CsCl-type PdIn by PET-MAD corrected by r²SCAN, by thermodynamic integration → T_melt (ML potential + DFT correction) 1157 K, enthalpy of fusion from a DFT-corrected potential 27.2 kJ/mol, volume change on melting (DFT-corrected potential) 9.0 %; vs observed: melting point 1285 °C, or 1558 K (CsCl type)